Q: What does HSE06 give for rhombohedral Ac1 Br1 H1 I1 (R3m)?
A: The calculated E$_{g}$ is 4.69 eV.

Task: estimate the r2SCAN result for orthorhombic Al3 Fe1 Ni4 (Cmmm) (remark: not the ground state).
Answer: calculated E$_{g}$ 0.00 eV

Q: What does r2SCAN+U give for monoclinic Ca1 Cu2 F9 Rb3 (C2)?
A: The formation energy is -2.84 eV/atom.

Task: estimate the r2SCAN result for monoclinic Ga4 Ge2 Y3 (C2/m).
Answer: d$_{NN}$(Ga–Ga) 2.42 angstrom, nearest-neighbour Ga–Ge distance 2.45 angstrom and nearest-neighbour Y–Ga distance 2.98 angstrom